PET-OMat-S+D3(BJ) (machine-learned potential) run on CH3Cl (Cmc21, #36) finished: unit cell volume (Z = 4) = 240.2 Å³
PET-OMAD-S (machine-learned potential) run on Ba2MgCdGa6 (C222, #21) finished: unit-cell volume (20 atoms) = 460.8 Å³
r2SCAN+rVV10 run on Ba3SiS (Pm-3m, #221) finished: cell volume (Z = 1) = 206.1 Å³
r2SCAN+rVV10 run on Be3PdTe4 (P42/mmc, #131) finished: cell volume V (Z = 2) = 373.6 Å³
PET-OMat-S (machine-learned potential) run on Co6HfSiGe5 (P6mm, #183) finished: conventional cell volume (13 atoms) = 169.0 Å³, volume per atom = 13.00 Å³
DFT (PBEsol) run on SrSnS2 (Pmn21, #31) finished: volume of the conventional unit cell = 203.6 Å³, number of formula units Z = 2, volume per atom = 25.45 Å³
DFT (r2SCAN) run on MgNbN2 (I41/amd, #141) finished: cell volume V (Z = 4) = 163.7 Å³, volume per atom = 10.23 Å³
DFT (PBEsol) run on LiLu4AlS8 (F-43m, #216) finished: unit cell volume (56 atoms) = 1235 Å³, volume per atom = 22.06 Å³
MACE-MPA-0 (machine-learned potential) run on hafnium germanate (HfGeO4) (I41/amd, #141) finished: unit-cell volume = 284.6 Å³, number of atoms in the cell = 24
DFT (r2SCAN) run on LaAl4 (I4/mmm) finished: cell volume = 212.2 Å³, number of atoms in the cell = 10
DFT (r2SCAN) run on BeCu2SiS4 (Amm2, #38) finished: volume of the unit cell = 266.3 Å³, number of formula units Z = 2
r2SCAN+rVV10 run on Mg3Te2Se (Cc, #9) finished: cell volume V (24 atoms) = 737.5 Å³